Calculated properties

crystal	space group	system	theory	remark	result
La₅As₄Bi	I4/mmm	-3% strain along [110], no Poisson relaxation	AM05	-	density of states within about 0.2 eV of the Fermi energy 0.108 states/eV per atom
Ho2Rh3Ge	R-3m	-	r²SCAN, from the Fermi surface	-	⟨ħω_p⟩ 4.44 eV
Al₃Cu₂	P3̄m1	Cu 2p core level, reference: copper, in space group 225	r²SCAN	-	binding energy with respect to EF 934.55 eV; core-level shift 1.85 eV; initial-state shift 2.00 eV; screening contribution to the core-level shift -0.15 eV
CuTc₄Ti₅	P4/mmm	-	r²SCAN	-	abs. cross section per particle volume (small sphere in water, 400–700 nm) 8.4 μm²/μm³; abs. cross section per particle volume (small sphere in water, 700–1350 nm) 5.3 μm²/μm³
C₄H₆CdO₂S₄	C2/c	-	r²SCAN+rVV10	-	energy separation between the two highest valence bands 0.01 eV
PaCe₃Li₃Se₈	R3̄m	-	r²SCAN+rVV10	-	energy above the ground-state hull 47 meV atom⁻¹; cohesive energy per atom 4.93 eV atom⁻¹; density 5.43 g/cm³; spin-orbit-corrected formation energy per atom -1.833 eV atom⁻¹
La₂Se₂S	Cmc2₁	-	r²SCAN and r²SCAN+rVV10	signs depend on the cell's orientation	r13^el 1.21 pm/V; r51^el 1.24 pm/V; r33^el -1.82 pm/V; r23^el -0.62 pm/V; r42^el -0.67 pm/V
Ni₆MoTa	Pmm2	-	r²SCAN	-	formation enthalpy -0.20 eV atom⁻¹
SnZnP₁₄	Pnma	-	r²SCAN	-	average Zn Bader charge 0.69 e; average Sn Bader charge 0.83 e; average P Bader charge -0.11 e
A15 PdV₃	-	-	OFR2	doubtful	density of states within about 0.2 eV of the Fermi energy 1.572 states/eV per atom
(C₂H₆OS)(CH₂Cl₂)	P1̄	-	r²SCAN+rVV10 shifted to the HSE06 gap	-	long-wavelength limit of the optical refractive index n∞ 1.64; electronic dielectric constant 2.68; refractive index at 589 nm 1.65; long-wavelength birefringence 0.128; birefringence value (Δn) at λ = 589 nm 0.135; Abbe no. 53
In₃AgPdIrY₃	P3	substitutional Sn impurity at the In site (Sn_In), substituted fraction x = 1/9	r²SCAN+SOC	-	density of states within about 0.4 eV of the Fermi energy 0.473 states/eV per atom
Ni₂MgPr₂	P4/mbm	-	r²SCAN	-	hyperbolic spectral bandwidth Δ(ħω) 0.00 eV; interband ε2 averaged over 800–2500 nm 47
ScZr2Cu3	P4/mmm	-	r²SCAN	-	rigidity modulus 40.5 GPa; elastic modulus (E) 109 GPa; Poisson ratio 0.34; density 6.72 g/cm³; bulk modulus of elasticity 113 GPa; universal anisotropy index A^U 0.25
ZrGe₂O₆	C2/c	O vacancy (V_O), Wyckoff position 8f (0.13, 0.49, 0.95)	r²SCAN with HSE06 band edges	-	zero-phonon line energy E_ZPL for capture of a hole by the defect with charge -1 4.92 eV; Franck–Condon shift for hole capture at charge -1 1.33 eV; average vibrational quantum for hole capture by a center of charge -1 61 meV; classical NMP hole-capture barrier (initial charge state -1) 2.44 eV; vertical emission energy for radiative hole capture by the -1 state 3.60 eV; photoluminescence linewidth at room temperature for recombination of a valence-band hole with the defect in charge state -1 0.74 eV
Pb2Te3	R-3m	-	vdW-DF3-opt1	-	density of states within about 0.2 eV of the Fermi energy 0.839 states/eV per atom